[DFT (PBEsol)] Pt2Pd3 (C2/m, monoclinic): cell volume V (Z = 2) = 146.8 Å³, volume per atom = 14.68 Å³
[r2SCAN+rVV10] MgSn2Sb2 (C2, monoclinic): cell volume V = 5506 Å³, number of formula units Z = 32
[DFT (PBEsol)] β-NiMn: cell volume V = 23.62 Å³, number of atoms in the cell = 2, volume per atom = 11.81 Å³
[HSE06 hybrid DFT] KNaFeO(PO4) (P21/m, monoclinic): cell volume V (18 atoms) = 292.5 Å³
[DFT (PBEsol)] Zr6HgZn (Pm-3, cubic): cell volume V = 163.1 Å³, number of formula units Z = 1, volume per atom = 20.39 Å³
[r2SCAN meta-GGA] BaSr2CaSe3S (Pm): cell volume V = 243.5 Å³, number of formula units Z = 1
[r2SCAN meta-GGA] HfAuGa (F-43m, cubic): cell volume V = 241.2 Å³, number of formula units Z = 4, volume per atom = 20.10 Å³
[DFT-LDA] 1T-PtSe2 (P-3m1, trigonal): cell volume V = 57.58 Å³, number of atoms in the cell = 3, volume per atom = 19.19 Å³